[r2SCAN shifted to the HSE06 gap] Fr2BeH4 [Pnma]: static refractive index n(0) = 1.76, ion-clamped dielectric constant = 3.09, refractive index at a wavelength of 589 nm = 1.79, static electronic birefringence = 0.001, refractive-index anisotropy at 589 nm = 0.001, reciprocal dispersive power = 29
[r2SCAN shifted to the HSE06 gap] CsCu₃O₂ [P3̄m1]: static refractive index n(0) = 2.04, ion-clamped dielectric constant = 4.14, refractive index at a wavelength of 589 nm = 2.17, static electronic birefringence = 0.319, refractive-index anisotropy at 589 nm = 0.434, reciprocal dispersive power = 9.1
[r2SCAN+U shifted to the HSE06 gap] Ba2Ni(BO3)2 [R-3m]: static refractive index n(0) = 1.83, ion-clamped dielectric constant = 3.33, refractive index at a wavelength of 589 nm = 1.85, static electronic birefringence = 0.095, refractive-index anisotropy at 589 nm = 0.101, reciprocal dispersive power = 55
[r2SCAN shifted to the HSE06 gap] K2NaCo(CN)6 [P21/c]: static refractive index n(0) = 1.61, ion-clamped dielectric constant = 2.59, refractive index at a wavelength of 589 nm = 1.63, static electronic birefringence = 0.015, refractive-index anisotropy at 589 nm = 0.016, reciprocal dispersive power = 51
[r2SCAN+rVV10 shifted to the HSE06 gap] LiGa(NH₂)₄ [P2₁/c]: static refractive index n(0) = 1.63, ion-clamped dielectric constant = 2.66, refractive index at a wavelength of 589 nm = 1.65, static electronic birefringence = 0.030, refractive-index anisotropy at 589 nm = 0.035, reciprocal dispersive power = 46
[r2SCAN+rVV10 shifted to the HSE06 gap] Cs2RbBi [P63/mmc]: static refractive index n(0) = 2.75, ion-clamped dielectric constant = 7.57, refractive index at a wavelength of 589 nm = 2.00, static electronic birefringence = 0.124, refractive-index anisotropy at 589 nm = 0.939, threshold energy for direct absorption of 1 per micrometer = 0.73 eV
[r2SCAN+rVV10 shifted to the HSE06 gap] PbV2O6 [C2/m]: static refractive index n(0) = 2.29, ion-clamped dielectric constant = 5.24, refractive index at a wavelength of 589 nm = 2.41, static electronic birefringence = 0.217, refractive-index anisotropy at 589 nm = 0.262, reciprocal dispersive power = 14
[r2SCAN shifted to the HSE06 gap] MgVN₂ [P2/c]: static refractive index n(0) = 3.37, ion-clamped dielectric constant = 11.4, refractive index at a wavelength of 589 nm = 5.07, static electronic birefringence = 1.233, refractive-index anisotropy at 589 nm = 4.084, threshold energy for direct absorption of 1 per micrometer = 1.65 eV
[r2SCAN+rVV10 shifted to the HSE06 gap] Ba₂GaAsO [P2₁/m]: static refractive index n(0) = 3.25, ion-clamped dielectric constant = 10.5, refractive index at a wavelength of 589 nm = 3.10, static electronic birefringence = 0.651, refractive-index anisotropy at 589 nm = 1.029, threshold energy for direct absorption of 1 per micrometer = 0.50 eV
[r2SCAN shifted to the HSE06 gap + SOC] Ba₅Bi₂OS [P4/mmm]: static refractive index n(0) = 2.93, ion-clamped dielectric constant = 8.56, refractive index at a wavelength of 589 nm = 3.02, static electronic birefringence = 0.092, refractive-index anisotropy at 589 nm = 0.169, threshold energy for direct absorption of 1 per micrometer = 0.62 eV
[r2SCAN+rVV10 shifted to the HSE06 gap] K₂SrNpS₄ [P2/m]: static refractive index n(0) = 2.08, ion-clamped dielectric constant = 4.33, refractive index at a wavelength of 589 nm = 2.18, static electronic birefringence = 0.156, refractive-index anisotropy at 589 nm = 0.206, threshold energy for direct absorption of 1 per micrometer = 2.68 eV
[r2SCAN+U shifted to the HSE06 gap] Cs₂VF₄ [I4/mmm]: static refractive index n(0) = 1.58, ion-clamped dielectric constant = 2.49, refractive index at a wavelength of 589 nm = 1.59, static electronic birefringence = 0.007, refractive-index anisotropy at 589 nm = 0.008, reciprocal dispersive power = 61